Simulation summary

Task: estimate the r2SCAN result for YbClF (P4/nmm) (at 600 kelvin).
Answer: median phonon group velocity (heat-carrying modes, κ_max direction) 1.6 km/s and median lifetime of heat-carrying phonons along the direction of highest thermal conductivity 2.2 ps

Q: What does r2SCAN give for AgMg2InS4 (Cm) (at 300 kelvin)?
A: The median group velocity v_g of the heat carriers in the most thermally resistive direction is 1.2 km/s and the median heat-carrier lifetime in the least thermally conductive direction is 7.9 ps.

Task: estimate the r2SCAN+rVV10 result for CrTeSe4 (P2/m) (at 600 kelvin).
Answer: median group velocity v_g of the heat carriers in the most thermally resistive direction 0.98 km/s and median heat-carrier lifetime in the least thermally conductive direction 22 ps

Task: estimate the r2SCAN result for CuWO4 (P-1) (at 600 kelvin).
Answer: median phonon group velocity (heat-carrying modes, κ_max direction) 2.4 km/s and median lifetime of heat-carrying phonons along the direction of highest thermal conductivity 5.8 ps

Task: estimate the r2SCAN result for yavapaiite-type BaGe(PO4)2 (C2/m) (at 300 kelvin).
Answer: median group velocity v_g of the heat carriers in the most thermally resistive direction 1.9 km/s and median heat-carrier lifetime in the least thermally conductive direction 5.4 ps

Task: estimate the r2SCAN result for TlCr3S5 (C2/m) (at 600 kelvin).
Answer: median phonon group velocity (heat-carrying modes, κ_max direction) 2.0 km/s and median lifetime of heat-carrying phonons along the direction of highest thermal conductivity 1.8 ps

Task: estimate the r2SCAN result for SrPd(SeO3)2 (C2/c) (at 600 kelvin).
Answer: median phonon group velocity (heat-carrying modes, κ_max direction) 1.7 km/s and median lifetime of heat-carrying phonons along the direction of highest thermal conductivity 1.9 ps

Q: What does r2SCAN give for ZnAlON (Pca21) (at 300 kelvin)?
A: The median phonon group velocity (heat-carrying modes, κ_max direction) is 2.7 km/s and the median lifetime of heat-carrying phonons along the direction of highest thermal conductivity is 9.7 ps.